{"formula": "In3AuIr2Y3", "sg": "P-62m, hexagonal", "xc": "DFT (r2SCAN)", "transition temperature Tc calculated with μ* set to 0.10 [K]": 3.0, "transition temperature Tc calculated with μ* set to 0.16 [K]": 1.4}
{"formula": "ZrSiS", "sg": "P4/nmm", "xc": "DFT (r2SCAN)", "transition temperature Tc calculated with μ* set to 0.10 [K]": 0.00, "transition temperature Tc calculated with μ* set to 0.16 [K]": 0.00}
{"formula": "Pd2ThGe2", "sg": "I4/mmm, tetragonal", "xc": "DFT (r2SCAN)", "transition temperature Tc calculated with μ* set to 0.10 [K]": 1.2, "transition temperature Tc calculated with μ* set to 0.16 [K]": 0.36}
{"formula": "Ga2Ni3Y", "sg": "P6/mmm, hexagonal", "xc": "DFT (r2SCAN)", "transition temperature Tc calculated with μ* set to 0.10 [K]": 0.00, "transition temperature Tc calculated with μ* set to 0.16 [K]": 0.00}
{"formula": "filled skutterudite Ru4YP12", "xc": "DFT (r2SCAN)", "transition temperature Tc calculated with μ* set to 0.10 [K]": 7.1, "transition temperature Tc calculated with μ* set to 0.16 [K]": 3.3}
{"formula": "La5P4S", "sg": "Immm, orthorhombic", "xc": "DFT (r2SCAN)", "transition temperature Tc calculated with μ* set to 0.10 [K]": 0.00, "transition temperature Tc calculated with μ* set to 0.16 [K]": 0.00}
{"formula": "Ti2ZrN", "sg": "Cmmm, orthorhombic", "xc": "DFT (r2SCAN)", "transition temperature Tc calculated with μ* set to 0.10 [K]": 0.00, "transition temperature Tc calculated with μ* set to 0.16 [K]": 0.00}